Compound; Symmetry; Theory; Result
LaMgAgGe₂; I-4m2; r2SCAN meta-GGA; "5d orbital population per La atom (occupied states) 2.2; band center ε_5d − EF of occupied La states -2.65 eV; 4f orbital population per La atom (occupied states) 0.2; band center ε_4f − EF of occupied La states -1.66 eV; 4d orbital population per Ag atom (occupied states) 9.8; band center ε_4d − EF of occupied Ag states -5.57 eV"
AgAsTeO6; P-31c; r2SCAN meta-GGA; "5s orbital population per Te atom (occupied states) 0.8; occupied Te 5s band center relative to the valence band maximum -11.35 eV; 5p orbital population per Te atom (occupied states) 1.3; occupied Te 5p band center relative to the valence band maximum -6.92 eV; 2p orbital population per O atom (occupied states) 4.9; occupied O 2p band center relative to the valence band maximum -4.15 eV"
PdPtCuSn; F-43m; r2SCAN meta-GGA; "4d orbital population per Pd atom (occupied states) 9.4; band center ε_4d − EF of occupied Pd states -3.34 eV; 5d orbital population per Pt atom (occupied states) 9.2; band center ε_5d − EF of occupied Pt states -3.64 eV; 3d orbital population per Cu atom (occupied states) 9.8; band center ε_3d − EF of occupied Cu states -2.60 eV"
CrGe (chromium monogermanide); Amm2; r2SCAN meta-GGA; "3d orbital population per Cr atom (occupied states) 5.1; band center ε_3d − EF of occupied Cr states -2.22 eV; 4s orbital population per Ge atom (occupied states) 1.4; band center ε_4s − EF of occupied Ge states -8.86 eV; 4p orbital population per Ge atom (occupied states) 2.8; band center ε_4p − EF of occupied Ge states -3.18 eV"
YbFeRhGe₂; I-4m2; r2SCAN meta-GGA; "5d orbital population per Yb atom (occupied states) 1.9; band center ε_5d − EF of occupied Yb states -4.21 eV; 4f orbital population per Yb atom (occupied states) 13.7; band center ε_4f − EF of occupied Yb states -0.31 eV; 3d orbital population per Fe atom (occupied states) 6.7; band center ε_3d − EF of occupied Fe states -2.92 eV"
Ba₈P₃NBr₄; R-3m; r²SCAN+rVV10; "5p orbital population per Ba atom (occupied states) 6.0; occupied Ba 5p band center relative to the valence band maximum -12.83 eV; 3p orbital population per P atom (occupied states) 4.9; occupied P 3p band center relative to the valence band maximum -0.50 eV; 2p orbital population per N atom (occupied states) 4.8; occupied N 2p band center relative to the valence band maximum -0.21 eV"
Bi₈Se₃; R-3m; r²SCAN+rVV10; "6s orbital population per Bi atom (occupied states) 1.9; band center ε_6s − EF of occupied Bi states -10.88 eV; 6p orbital population per Bi atom (occupied states) 2.9; band center ε_6p − EF of occupied Bi states -2.88 eV; 4p orbital population per Se atom (occupied states) 4.5; band center ε_4p − EF of occupied Se states -3.44 eV"
Ca₂Zn₅Al₃; P-4m2; r2SCAN meta-GGA; "3d orbital population per Zn atom (occupied states) 10; band center ε_3d − EF of occupied Zn states -7.46 eV; 3p orbital population per Al atom (occupied states) 2.9; band center ε_3p − EF of occupied Al states -2.86 eV"
HfMoSn; I4mm; r2SCAN meta-GGA; "5p orbital population per Sn atom (occupied states) 2.7; band center ε_5p − EF of occupied Sn states -3.51 eV"
C₁₃H₁₁ClF₃NO₂; P-1; r²SCAN+rVV10; "2p orbital population per C atom (occupied states) 2.6; occupied C 2p band center relative to the valence band maximum -4.86 eV; 1s orbital population per H atom (occupied states) 0.7; occupied H 1s band center relative to the valence band maximum -5.08 eV; 2p orbital population per O atom (occupied states) 4.6; occupied O 2p band center relative to the valence band maximum -3.18 eV"
SrPtSnGe₂; I4mm; r2SCAN meta-GGA; "5d orbital population per Pt atom (occupied states) 9.0; band center ε_5d − EF of occupied Pt states -3.90 eV; 5s orbital population per Sn atom (occupied states) 1.5; band center ε_5s − EF of occupied Sn states -7.56 eV; 5p orbital population per Sn atom (occupied states) 2.9; band center ε_5p − EF of occupied Sn states -3.27 eV"
LaScPd₂Sn₂; P-3m1; r2SCAN meta-GGA; "4d orbital population per Pd atom (occupied states) 9.3; band center ε_4d − EF of occupied Pd states -3.28 eV; 5s orbital population per Sn atom (occupied states) 1.4; band center ε_5s − EF of occupied Sn states -7.63 eV; 5p orbital population per Sn atom (occupied states) 3.0; band center ε_5p − EF of occupied Sn states -2.41 eV"